Computed values

| formula | symmetry | case | functional | remark | result |
|---|---|---|---|---|---|
| cubic Bi3Al5O12 | Ia-3d | substitutional magnesium on the aluminum site (Mg_{Al}), at (0, 0, 0) on Wyckoff site 16a, growth optimized to form this defect | r²SCAN with HSE06 band edges | further charges may be stable | ΔE_f(q = -1) with the Fermi energy at the VBM 1.39 eV |
| 3C-SiC | F-43m | substitutional boron on the carbon site (B_{C}), at the allowed chemical potentials that minimize its formation energy | r²SCAN with HSE06 band edges | further charges may be stable | ΔE_f(q = 0) with the Fermi energy at the VBM 2.20 eV; ΔE_f(q = -1) with the Fermi energy at the VBM 2.99 eV |
| Ca5(BO3)3F | Cm | interstitial H, in the growth that favours it most | r²SCAN with HSE06 band edges | - | ΔE_f(q = +1) with the Fermi energy at the VBM -1.48 eV; ΔE_f(q = -1) with the Fermi energy at the VBM 5.46 eV |
| monoclinic Zn2TeSe | Cm | substitutional lithium on the zinc site (Li_{Zn}), at (0.75, 0, 0.22) on Wyckoff site 2a, growth optimized to form this defect | r²SCAN+rVV10 with HSE06 band edges | - | ΔE_f(q = 0) with the Fermi energy at the VBM 0.90 eV; ΔE_f(q = -1) with the Fermi energy at the VBM 0.95 eV |
| β-ZrNBr | - | antisite nitrogen on the bromine sublattice (N_{Br}), at the allowed chemical potentials that minimize its formation energy | r²SCAN+rVV10 with HSE06 band edges | - | ΔE_f(q = +2) with the Fermi energy at the VBM 1.63 eV; ΔE_f(q = +1) with the Fermi energy at the VBM 2.18 eV; ΔE_f(q = -2) with the Fermi energy at the VBM 5.39 eV |
| Sr2NF | Fd-3m | O on N's site, in the growth that favours it most | r²SCAN with HSE06 band edges | - | ΔE_f(q = +1) with the Fermi energy at the VBM -1.49 eV; ΔE_f(q = 0) with the Fermi energy at the VBM 0.72 eV; ΔE_f(q = -1) with the Fermi energy at the VBM 2.63 eV |
| rhombohedral ZnInGaO4 | R3m | substitutional lanthanum on the indium site (La_{In}), at the allowed chemical potentials that minimize its formation energy | r²SCAN with HSE06 band edges | - | ΔE_f(q = 0) with the Fermi energy at the VBM 1.24 eV |
| BiB3O6 | Pca21 | Pb on Bi's site, in the growth that favours it most | r²SCAN with HSE06 band edges | - | ΔE_f(q = 0) with the Fermi energy at the VBM 1.41 eV; ΔE_f(q = -1) with the Fermi energy at the VBM 2.67 eV |